When Fe1 Ir1 Ni6 [P3̄m1, no. 164] is calculated with BEEF-vdW, the density of states within about 0.4 eV of the Fermi level is 1.201 states/eV per atom, the spin polarisation near the Fermi level is -47.28 % and the largest spin moment on one atom is 2.961 μB.
When the (110) surface of HgBeS2 [Pna21] (ending in HgS over HgS and, on the other side, ending in Hg over S) is calculated with r2SCAN meta-GGA, the mean surface energy is 0.35 J/m² and the mean tensile surface stress averaged over directions is 0.1 N/m.
We ran r2SCAN meta-GGA on the (0 1 0) facet of Ag5 Au1 Zn6 [Cmmm, no. 65] (film thickness 19.7 Å) (remark: doubtful: the k-mesh, or the interpolation on it, may be too coarse) and found that its work function is 4.63 eV.
When Hf3VO8 [C2/m] is calculated with PBEsol+DMFT, the largest lasting moment of a d shell in the paramagnet is 1.007 μB and the largest instantaneous moment of a d shell is 1.524 μB.
We ran r²SCAN+SOC on As2 In2 O7 Rb2 [P3̄m1, no. 164] and found that its valence spin splitting is 0.00 meV, its valence spin splitting coefficient α is 0.00 eV Å, its conduction spin splitting is 0.00 meV and its conduction spin splitting coefficient α is 0.00 eV Å.
When Ca3 P1 Sb1 [C2/m, no. 12] is calculated with r²SCAN+rVV10, the calculated band gap is 0.96 eV.
We ran r2SCAN meta-GGA on B1 Ca1 Ru1 [P6̄m2, no. 187] and found that its plasma frequency is 5.74 eV, its rms Fermi velocity is 8.11 ×10⁵ m/s, its resistivity times mean free path is 12.9 ×10⁻¹⁶ Ω m², its lowest plasma frequency is 2.76 eV, its highest plasma frequency is 6.75 eV and its resistivity times mean free path along best axis is 9.74 ×10⁻¹⁶ Ω m².
When H1 Rb1 S3 [P2₁, no. 4] is calculated with r²SCAN+rVV10, the calculated least direct gap slope with log volume is 0.65 eV and the hydrostatic bulk modulus is 15.8 GPa.
When Ca4UN4 [C2/m] is calculated with r2SCAN meta-GGA, the magnetic moment is 0.00 μB per atom.
When the (1 0 0) facet of Te2 Y1 [P4/nmm, no. 129] (top layer Te2 Y1, then Te2 Y1) is calculated with r²SCAN+rVV10, the tensile surface stress averaged over directions is 0.8 N/m.
We ran r2SCAN meta-GGA on Ba1 Ru1 Zn3 [Pm3̄m, no. 221] and found that its permittivity at 633 nm (ε1) is 1.5 and its permittivity at 633 nm (ε2) is 8.4.
We ran r2SCAN meta-GGA on Ru1 Sc1 Zn1 Zr1 [F4̄3m, no. 216] and found that its volume is 17.6 Å³ per atom.